Calculated properties

r2SCAN+rVV10 shifted to the HSE06 gap run on CsK(OH)I (space group No. 11) finished: long-wavelength limit of the optical refractive index n∞ = 1.69, electronic dielectric constant = 2.85, RI at 589 nm = 1.72, long-wavelength refractive-index anisotropy = 0.016, birefringence Δn at 589 nm = 0.015, Abbe number = 31
r2SCAN shifted to the HSE06 gap run on NaCa2PuF8 (space group No. 139) finished: long-wavelength limit of the optical refractive index n∞ = 1.48, electronic dielectric constant = 2.20, RI at 589 nm = 1.49, long-wavelength refractive-index anisotropy = 0.012, birefringence Δn at 589 nm = 0.012, Abbe number = 82
r2SCAN+U shifted to the HSE06 gap run on V2OF5 (space group No. 1) finished: long-wavelength limit of the optical refractive index n∞ = 1.82, electronic dielectric constant = 3.33, RI at 589 nm = 1.94, long-wavelength refractive-index anisotropy = 0.352, birefringence Δn at 589 nm = 0.473, Abbe number = 7.4
r2SCAN shifted to the HSE06 gap + SOC run on PaS2I (space group No. 59) finished: long-wavelength limit of the optical refractive index n∞ = 2.77, electronic dielectric constant = 7.68, RI at 589 nm = 3.38, long-wavelength refractive-index anisotropy = 0.203, birefringence Δn at 589 nm = 0.289, direct absorption onset at α = 1 μm⁻¹ = 1.68 eV
r2SCAN+rVV10 shifted to the HSE06 gap run on C6H8N2O3S (space group No. 14) finished: long-wavelength limit of the optical refractive index n∞ = 1.77, electronic dielectric constant = 3.12, RI at 589 nm = 1.81, long-wavelength refractive-index anisotropy = 0.271, birefringence Δn at 589 nm = 0.319, Abbe number = 22
r2SCAN shifted to the HSE06 gap run on KMg2AlF8 (space group C2/m) finished: long-wavelength limit of the optical refractive index n∞ = 1.35, electronic dielectric constant = 1.83, RI at 589 nm = 1.36, long-wavelength refractive-index anisotropy = 0.011, birefringence Δn at 589 nm = 0.012, Abbe number = 120
r2SCAN shifted to the HSE06 gap run on Cs3KAg2F9 (space group No. 164) finished: long-wavelength limit of the optical refractive index n∞ = 2.52, electronic dielectric constant = 6.35, RI at 589 nm = 2.34, long-wavelength refractive-index anisotropy = 0.835, birefringence Δn at 589 nm = 3.501, direct absorption onset at α = 1 μm⁻¹ = 1.10 eV
r2SCAN+rVV10 shifted to the HSE06 gap run on Ba3As4O (space group No. 14) finished: long-wavelength limit of the optical refractive index n∞ = 3.03, electronic dielectric constant = 9.15, RI at 589 nm = 3.46, long-wavelength refractive-index anisotropy = 0.512, birefringence Δn at 589 nm = 0.869, direct absorption onset at α = 1 μm⁻¹ = 1.05 eV
r2SCAN+rVV10 shifted to the HSE06 gap run on CaGeSe2 (space group No. 11) finished: long-wavelength limit of the optical refractive index n∞ = 3.32, electronic dielectric constant = 11.0, RI at 589 nm = 4.04, long-wavelength refractive-index anisotropy = 0.528, birefringence Δn at 589 nm = 1.407, direct absorption onset at α = 1 μm⁻¹ = 1.27 eV
r2SCAN shifted to the HSE06 gap + SOC run on Tl2SrBe2F8 (space group No. 5) finished: long-wavelength limit of the optical refractive index n∞ = 1.69, electronic dielectric constant = 2.85, RI at 589 nm = 1.72, long-wavelength refractive-index anisotropy = 0.031, birefringence Δn at 589 nm = 0.039, Abbe number = 33
r2SCAN+U shifted to the HSE06 gap run on ZnMnWO6 (space group No. 102) finished: long-wavelength limit of the optical refractive index n∞ = 2.53, electronic dielectric constant = 6.41, RI at 589 nm = 2.72, long-wavelength refractive-index anisotropy = 0.050, birefringence Δn at 589 nm = 0.024, direct absorption onset at α = 1 μm⁻¹ = 2.79 eV
r2SCAN shifted to the HSE06 gap + SOC run on MgScNpO6 (space group No. 163) finished: long-wavelength limit of the optical refractive index n∞ = 2.20, electronic dielectric constant = 4.85, RI at 589 nm = 2.32, long-wavelength refractive-index anisotropy = 0.099, birefringence Δn at 589 nm = 0.117, direct absorption onset at α = 1 μm⁻¹ = 2.64 eV